DFT results

r²SCAN predicts that La8Co2In (C2/m) has a bulk modulus of 33 GPa.
PET-OMat-S (machine-learned potential) predicts that Sr2Au4ZnAgAl4 (C2/m) has a bulk modulus of 64 GPa.
PBEsol gives Mg2Zn2S3Te (P3m1) a bulk modulus of 57 GPa.
r²SCAN gives YMgAg4Al2 (R-3m) a bulk modulus of 83 GPa.
r²SCAN predicts that TlNd3Te2 (Pnma) has a bulk modulus of 57 GPa.
MACE-MPA-0 (machine-learned potential) predicts that Co2Pt7 (Fmmm) has a bulk modulus of 256 GPa.
r²SCAN predicts that MgMn3Pd4 (Fmmm) has a bulk modulus of 131 GPa.
r2SCAN+rVV10 gives RbAuTe (P63/mmc) a bulk modulus of 34 GPa.
r²SCAN gives GaAsS4 (I-4) a bulk modulus of 23 GPa.
r2SCAN+U gives Sr3Cr2HfO9 (C2) a bulk modulus of 178 GPa.
r2SCAN+rVV10 predicts that C12H18N8O6 (P-1) has a bulk modulus of 17 GPa.
r²SCAN predicts that Fe2CuAl2 (R-3m) has a bulk modulus of 144 GPa.
r²SCAN predicts that BaSrCa4 (F-43m) has a bulk modulus of 15 GPa.
r²SCAN gives LaCoIrP2 (I-4m2) a bulk modulus of 120 GPa.
r²SCAN gives ScIrCuSi2 (I-4m2) a bulk modulus of 160 GPa.
r²SCAN predicts that Co3Ge7 (Im-3m) has a bulk modulus of 139 GPa.
PBEsol gives Ba2Ra4As3I3 (P-1) a bulk modulus of 25 GPa.
r2SCAN+rVV10 predicts that SrIn2Ge2As2 (R-3m) has a bulk modulus of 57 GPa.
PBE0 gives orthorhombic CaZrO3 (Pnma) a bulk modulus of 164 GPa. In experiments on CaZrO3 (Pnma), the bulk modulus is 154 GPa.
r²SCAN predicts that TaWMo2 (P4/mmm) has a bulk modulus of 269 GPa.
r²SCAN gives La2Ni3Ge (P-6m2) a bulk modulus of 92 GPa.
PBEsol gives CoPt4Pd (P4/mmm) a bulk modulus of 262 GPa.
r²SCAN gives CaPd4SnP2 (P4/mmm) a bulk modulus of 123 GPa.
r²SCAN gives Sc6MnGa5 (Immm) a bulk modulus of 80 GPa.
r2SCAN+U gives CoVAsO6 (P-31c) a bulk modulus of 159 GPa.
r2SCAN+rVV10 gives Fe2(S2)(SO4)2·22H2O (P-1) a bulk modulus of 23 GPa.
HSE06 gives Pd4GeSi (P4mm) a bulk modulus of 168 GPa.
r2SCAN+rVV10 predicts that C10H12Br4N2Pb (C2/m) has a bulk modulus of 19 GPa.
r²SCAN predicts that Pt7Al (Fm-3m) has a bulk modulus of 258 GPa.
r²SCAN gives NbVPd6 (P4/mmm) a bulk modulus of 192 GPa.
r²SCAN gives ScZr5 (Amm2) a bulk modulus of 87 GPa.
PET-OMat-S (machine-learned potential) gives CuRh3Al4 (Im-3m) a bulk modulus of 169 GPa.